Simulation summary

Task: estimate the r²SCAN+U result for CuMn5(PO4)4 (P21).
Answer: unit cell volume (Z = 2) 623.0 Å³

Q: What does r²SCAN+U give for Cr5V3O16 (P1)?
A: The unit cell volume (24 atoms) is 234.2 Å³.

Q: What does DFT-PBEsol give for In3Al2Sb5 (R3m)?
A: The unit cell volume (hexagonal axes) is 970.2 Å³, the number of formula units Z is 3 and the volume per atom is 32.34 Å³.

Q: What does SevenNet-l3i5 (machine-learned potential) give for CdHg3Zn2Te6 (P3m1)?
A: The unit cell volume is 412.6 Å³ and the number of atoms in the cell is 12.

Task: estimate the PET-OMat-S (machine-learned potential) result for PtNi3Si4 (R3).
Answer: unit cell volume (hexagonal axes, Z = 3) 295.8 Å³

Task: estimate the DFT-r2SCAN result for LaCoPoO6 (P312).
Answer: unit cell volume 122.5 Å³ and number of atoms in the cell 9

Task: estimate the SevenNet-0 (machine-learned potential) result for Nb2CoIrPb2 (P-4m2).
Answer: unit cell volume (6 atoms) 119.9 Å³ and volume per atom 19.99 Å³

Task: estimate the DFT (LDA) result for Al4NPAs2 (Pmm2).
Answer: unit cell volume (8 atoms) 159.6 Å³

Q: What does DFT-r2SCAN give for Li2HfN2 (P-3m1)?
A: The unit cell volume (5 atoms) is 49.45 Å³.

Q: What does DFT-r2SCAN give for InGaNAs (P3m1)?
A: The unit cell volume is 75.93 Å³ and the number of formula units Z is 1.

Q: What does DFT-r2SCAN give for Sr2Au4SnGe3 (P-4m2)?
A: The unit cell volume is 223.8 Å³, the number of formula units Z is 1 and the volume per atom is 22.38 Å³.

Q: What does DFT-r2SCAN give for Y3Co2Al3 (Pnma)?
A: The unit cell volume is 642.9 Å³, the number of formula units Z is 4 and the volume per atom is 20.09 Å³.

Q: What does DFT-r2SCAN give for CoAl2SO8 (Cmmm)?
A: The unit cell volume (24 atoms) is 201.8 Å³ and the volume per atom is 8.410 Å³.

Q: What does SevenNet-0+D3(BJ) (machine-learned potential) give for Ca3Ti2O7 (I4/mmm)?
A: The unit cell volume is 288.9 Å³ and the number of formula units Z is 2.

Q: What does CHGNet 0.3.0 (machine-learned potential) give for rocksalt boron nitride?
A: The unit cell volume (8 atoms) is 44.62 Å³.

Q: What does rVV10 give for InS2 (C2/m)?
A: The unit cell volume is 282.1 Å³ and the number of formula units Z is 4.

Task: estimate the MACE-MPA-0 (machine-learned potential) result for Ti4Ir5Ni (P4/mmm).
Answer: unit cell volume 146.6 Å³ and number of formula units Z 1

Q: What does MACE-MPA-0 (machine-learned potential) give for NiAs-type nickel(II) sulfide?
A: The unit cell volume (Z = 2) is 53.87 Å³.

Q: What does DFT-r2SCAN give for RbHo(SO4)2 (P-3)?
A: The unit cell volume is 196.7 Å³ and the number of atoms in the cell is 12.

Task: estimate the r²SCAN+D3(BJ) result for HfZrTiS6 (P3m1).
Answer: unit cell volume (9 atoms) 192.8 Å³

Q: What does SevenNet-0+D3(BJ) (machine-learned potential) give for ScGa2AlO6 (R3)?
A: The unit cell volume (hexagonal axes, Z = 3) is 299.2 Å³.

Task: estimate the r²SCAN+U result for Bi2CoO6 (P-31m).
Answer: unit cell volume (9 atoms) 114.6 Å³

Task: estimate the r²SCAN+D4 result for B2 TiOs (Pm-3m).
Answer: unit cell volume (Z = 1) 29.06 Å³

Task: estimate the DFT-r2SCAN result for Fe4BN4 (I-4).
Answer: unit cell volume 176.4 Å³ and number of formula units Z 2